First-principles data

At the DFT (r2SCAN) level, Mn4VN5 (space group P63/mmc, #194) shows a volume of the unit cell of 180.8 Å³ and a number of formula units Z of 2.
According to vdW-DF3-opt2, PbSn2As2 (space group R-3m, #166) has a unit cell volume (hexagonal axes, Z = 3) of 403.1 Å³.